PBE0 predicts that a defect pair of a N-on-O substitution and the O vacancy (N_{O}–V_{O}) in monoclinic HfO2 has a binding energy (positive if they attract) (N_O(+2) + v_O(+2) → N_O–v_O(+4)) of -0.40 eV, a binding energy (positive if they attract) (N_O(+1) + v_O(+2) → N_O–v_O(+3)) of 0.19 eV, a binding energy (positive if they attract) (N_O(-1) + v_O(+2) → N_O–v_O(+1)) of 0.96 eV, a binding energy (positive if they attract) (N_O(-1) + v_O(+1) → N_O–v_O(0)) of 0.55 eV, a binding energy (positive if they attract) (N_O(-1) + v_O(0) → N_O–v_O(-1)) of 0.14 eV and a binding energy (positive if they attract) (N_O(-1) + v_O(-1) → N_O–v_O(-2)) of -0.13 eV.
HSE06 predicts that a defect pair of a Zn-on-In substitution and F in an interstitial position (Zn_{In}–F_{i}) in bixbyite In2O3 (remark: Zn_In–F_i(0) can rearrange into a lower defect; the host may rearrange around Zn_In–F_i(0); Zn_In–F_i can rearrange into a lower defect; F_i can rearrange into a lower defect) has a binding energy (positive if they attract) (between neutral defects) of 0.51 eV.
HSE06 predicts that C on Si's site next to a vacancy of N in beta-Si3N4 in P63/m (remark: C_Si–v_N(-3) can rearrange into a lower defect; C_Si–v_N can rearrange into a lower defect) has a binding energy (positive if they attract) (C_Si(-2) + v_N(-1) → C_Si–v_N(-3)) of 1.64 eV.
r2SCAN gives a defect pair of an Al-on-Zn substitution and the Zn vacancy (Al_{Zn}–V_{Zn}) in InGaZnO4 in No. 10 (an ordered alloy) a binding energy (positive if they attract) (Al_Zn(+1) + v_Zn(-2) → Al_Zn–v_Zn(-1)) of 0.91 eV.
PBE0 predicts that a defect pair of a C-on-O substitution and Li in an interstitial position (C_{O}–Li_{i}) in β-Ga2O3 (remark: the host may rearrange around C_O–Li_i(+4)) has a binding energy (positive if they attract) (C_O(+3) + Li_i(+1) → C_O–Li_i(+4)) of -0.90 eV.
HSE06 gives a vacancy of Cu next to a vacancy of Cu in Cu2O in Pn-3m (remark: the host may rearrange around v_Cu(0)) a binding energy (positive if they attract) (Fermi level at the valence band's top) of 0.19 eV and a binding energy (positive if they attract) (between neutral defects) of 0.19 eV.
HSE06 gives a defect pair of an Ag-on-Zn substitution and a N-on-O substitution (Ag_{Zn}–N_{O}) in ZnO a binding energy (positive if they attract) (Ag_Zn(0) + N_O(+2) → Ag_Zn–N_O(+2)) of 2.09 eV, a binding energy (positive if they attract) (Ag_Zn(0) + N_O(0) → Ag_Zn–N_O(0)) of 0.87 eV and a binding energy (positive if they attract) (Ag_Zn(-1) + N_O(0) → Ag_Zn–N_O(-1)) of 0.74 eV.
HSE06 predicts that a defect pair of a C-on-O substitution and a N-on-O substitution (C_{O}–N_{O}) in alpha-quartz SiO2 in No. 154 (remark: C_O–N_O(-3) may not be converged) has a binding energy (positive if they attract) (C_O(-2) + N_O(-1) → C_O–N_O(-3)) of -1.28 eV.
HSE06 gives C on N's site next to a vacancy of O in Si2N2O in Cmc21 a binding energy (positive if they attract) (Fermi level at the valence band's top) of -0.07 eV, a binding energy (positive if they attract) (Fermi level at mid-gap) of 0.24 eV, a binding energy (positive if they attract) (Fermi level at the conduction band's bottom) of -0.77 eV and a binding energy (positive if they attract) (between neutral defects) of 0.24 eV.
r2SCAN predicts that a defect pair of a Si-on-Al substitution and the Al vacancy (Si_{Al}–V_{Al}) in θ-Al2O3 in No. 12 (remark: the host may rearrange around Si_Al–v_Al(0)) has a binding energy (positive if they attract) (Si_Al(+1) + v_Al(-1) → Si_Al–v_Al(0)) of 0.28 eV.
HSE06 gives a defect pair of a Hf-on-Ge substitution and the O vacancy (Hf_{Ge}–V_{O}) in quartz-type GeO2 a binding energy (positive if they attract) (Hf_Ge(0) + v_O(+2) → Hf_Ge–v_O(+2)) of 1.05 eV and a binding energy (positive if they attract) (Hf_Ge(0) + v_O(0) → Hf_Ge–v_O(0)) of -0.53 eV.
r2SCAN predicts that a defect pair of a Be-on-Ga substitution and H in an interstitial position (Be_{Ga}–H_{i}) in GaN has a binding energy (positive if they attract) (Be_Ga(-1) + H_i(+1) → Be_Ga–H_i(0)) of 1.75 eV.
HSE06 gives a defect pair of a Ge-on-Si substitution and the Si vacancy (Ge_{Si}–V_{Si}) in 4H-SiC in No. 186 (remark: Ge_Si–v_Si(0) can rearrange into a lower defect; Ge_Si–v_Si can rearrange into a lower defect; v_Si can rearrange into a lower defect) a binding energy (positive if they attract) (Fermi level at the valence band's top) of -0.03 eV and a binding energy (positive if they attract) (between neutral defects) of -0.03 eV.
HSE06 gives Te on Sb's site next to interstitial H in zinc-blende GaSb in F-43m (remark: the host may rearrange around Te_Sb–H_i(0); the host may rearrange around H_i(-1)) a binding energy (positive if they attract) (Fermi level at the conduction band's bottom) of 0.73 eV.
PBE0 predicts that a defect pair of a Hf-on-Zr substitution and the O self-interstitial (Hf_{Zr}–O_{i}) in monoclinic ZrO2 in No. 14 has a binding energy (positive if they attract) (Hf_Zr(0) + O_i(+2) → Hf_Zr–O_i(+2)) of 0.00 eV, a binding energy (positive if they attract) (Hf_Zr(0) + O_i(0) → Hf_Zr–O_i(0)) of -0.04 eV and a binding energy (positive if they attract) (Hf_Zr(0) + O_i(-2) → Hf_Zr–O_i(-2)) of 0.00 eV.
r2SCAN gives a defect pair of a Sn-on-Ge substitution and a Sn-on-Ge substitution (Sn_{Ge}–Sn_{Ge}) in zinc-blende SiGe (an ordered alloy) (remark: Sn_Ge–Sn_Ge(0) can rearrange into a lower defect; Sn_Ge(0) can rearrange into a lower defect) a binding energy (positive if they attract) (Sn_Ge(0) + Sn_Ge(0) → Sn_Ge–Sn_Ge(0)) of -0.02 eV.